Simulation summary

Q: What does r2SCAN meta-GGA give for Gd3NbO7 (space group P-1, triclinic) (300 K)?
A: The frequency below which heat is carried in 100 nm grains (50%) is 61 cm-1 and the frequency below which heat is carried in 100 nm grains (90%) is 332 cm-1.

Task: estimate the r2SCAN meta-GGA result for Na2MgSn (space group P63/mmc) (at 300 K).
Answer: frequency below which heat is carried in 100 nm grains (50%) 59 cm-1 and frequency below which heat is carried in 100 nm grains (90%) 120 cm-1

Q: What does r2SCAN+rVV10 give for Hf2TiS6 (space group C2/m, monoclinic) (300 K)?
A: The frequency below which heat is carried in 100 nm grains (50%) is 47 cm-1 and the frequency below which heat is carried in 100 nm grains (90%) is 136 cm-1.

Task: estimate the r2SCAN meta-GGA result for LiAlSe2 (space group Pna21) (at 600 K).
Answer: frequency below which heat is carried in 100 nm grains (50%) 47 cm-1 and frequency below which heat is carried in 100 nm grains (90%) 112 cm-1

Task: estimate the r2SCAN+U result for Co2Pd2O7 (space group Fd-3m, cubic) (600 K).
Answer: frequency below which heat is carried in 100 nm grains (50%) 91 cm-1 and frequency below which heat is carried in 100 nm grains (90%) 309 cm-1

Q: What does r2SCAN meta-GGA give for ScRhTe (space group F-43m, cubic) (600 K)?
A: The frequency below which heat is carried in 100 nm grains (50%) is 82 cm-1 and the frequency below which heat is carried in 100 nm grains (90%) is 131 cm-1.

Task: estimate the r2SCAN meta-GGA result for Cu2MgSiSe2S2 (space group Fmm2, orthorhombic) (300 K).
Answer: frequency below which heat is carried in 100 nm grains (50%) 49 cm-1 and frequency below which heat is carried in 100 nm grains (90%) 149 cm-1

Task: estimate the r2SCAN meta-GGA result for LiHoW2O8 (space group P2/c, monoclinic) (300 K).
Answer: frequency below which heat is carried in 100 nm grains (50%) 74 cm-1 and frequency below which heat is carried in 100 nm grains (90%) 516 cm-1